Calculated properties

Task: estimate the CHGNet 0.3.0 (machine-learned potential) result for Ga₃P₂As [P3m1].
Answer: unit cell volume (6 atoms) 129.6 Å³

Task: estimate the CHGNet 0.3.0 (machine-learned potential) result for the copper bismuth sulfide CuBiS₂ [R3̄m].
Answer: unit cell volume (hexagonal axes) 322.8 Å³ and number of atoms in the cell 12

Task: estimate the r²SCAN+D3(BJ)-ATM result for Rb₃CsTeSe [I2₁2₁2₁].
Answer: unit cell volume 1164 Å³ and number of formula units Z 4

Q: What does GGA-PBEsol give for the cesium zinc tin chloride Cs₂ZnSnCl₆ [Fm3̄m]?
A: The unit cell volume is 1134 Å³ and the number of atoms in the cell is 40.

Q: What does r²SCAN give for the calcium zinc neptunium oxide CaZnNp₂O₈ [Cmmm]?
A: The unit cell volume is 321.6 Å³ and the number of atoms in the cell is 24.

Q: What does r²SCAN+rVV10 give for the ruthenium cobalt palladium silicide RuCo₂PdSi₈ [Pmmm]?
A: The unit cell volume (12 atoms) is 164.7 Å³.

Task: estimate the r²SCANh result for the barium magnesium titanium oxide Ba₃MgTi₂O₈ [P3̄m1].
Answer: unit cell volume 215.6 Å³ and number of formula units Z 1

Task: estimate the MACE-MPA-0 (machine-learned potential) result for wurtzite InP [P63mc].
Answer: unit cell volume (Z = 2) 106.7 Å³ and volume per atom 26.68 Å³

Task: estimate the PET-OMat-S (machine-learned potential) result for Mg2Hf2CuAgZn2 [P-4m2].
Answer: unit cell volume 139.6 Å³ and number of formula units Z 1

Q: What does HSE give for magnesium indium selenide [Fd3̄m]?
A: The unit cell volume is 1453 Å³, the number of formula units Z is 8 and the volume per atom is 25.95 Å³.

Q: What does GFN1-xTB (tight binding) give for InGa3P4 [P3m1]?
A: The unit cell volume is 185.4 Å³ and the number of atoms in the cell is 8.

Q: What does HSE give for calcium diselenite [Pbca]?
A: The unit cell volume (Z = 8) is 997.1 Å³.

Q: What does vdW-DF-C09 give for WVSe2Te2 [P-6m2]?
A: The unit cell volume is 133.4 Å³, the number of atoms in the cell is 6 and the volume per atom is 22.24 Å³.

Q: What does GGA-PBEsol give for the magnesium cadmium zinc oxide MgCd₂ZnO₄ [P3m1]?
A: The unit cell volume is 111.9 Å³ and the number of formula units Z is 1.

Task: estimate the r²SCAN result for Y₃AgGa₂ intermetallic [P4/mmm].
Answer: unit cell volume (6 atoms) 138.8 Å³

Q: What does SevenNet-0 (machine-learned potential) give for VNbO4 [Imm2] (remark: doubtful: it relaxed to a cell whose proportions differ from the given one's by over 8%)?
A: The unit cell volume is 227.1 Å³ and the number of atoms in the cell is 12.